Al4NP2Bi (P-4m2) was studied in HSE06, where its unit-cell volume equals 155.1 Å³, its number of formula units Z equals 1 and its volume per atom equals 19.39 Å³.
InGa3AsBi3 (R3m) was studied in HSE06, where its unit-cell volume (hexagonal axes, 24 atoms) equals 749.3 Å³.
HfTa (Cmmm) was studied in PBEsol, where its unit-cell volume (Z = 2) equals 76.84 Å³.
GdCoAl5 (P4/mmm) was studied in r²SCAN+rVV10, where its unit-cell volume equals 119.4 Å³ and its number of atoms in the cell equals 7.
Within SG4, In2Ga2As3Sb (Cmm2) is found to have a unit-cell volume of 427.9 Å³ and a number of atoms in the cell of 16.
Sn5S2Se3 (R-3m) was studied in PBE, where its unit-cell volume (hexagonal axes) equals 799.1 Å³ and its number of formula units Z equals 3.
Within PBEsol, Al4P3As (R3m) is found to have a unit-cell volume (hexagonal axes) of 506.4 Å³, a number of formula units Z of 3 and a volume per atom of 21.10 Å³.
Within r2SCAN, Sr2Ni4Ga3Si (P-4m2) is found to have a unit-cell volume of 172.7 Å³ and a number of formula units Z of 1.
Within LDA, GeTiO4 (Cmmm) is found to have a unit-cell volume (Z = 2) of 116.2 Å³ and a volume per atom of 9.679 Å³.
PbY2WO7 (Cmcm) was studied in r2SCAN, where its unit-cell volume (44 atoms) equals 613.8 Å³ and its volume per atom equals 13.95 Å³.
Ta3Nb5Pt2 (Amm2) was studied in HSE06, where its unit-cell volume equals 346.3 Å³ and its number of formula units Z equals 2.
Within PBEsol, normal spinel Mg2TiO4 (Fd-3m) is found to have a unit-cell volume of 588.4 Å³ and a number of atoms in the cell of 56.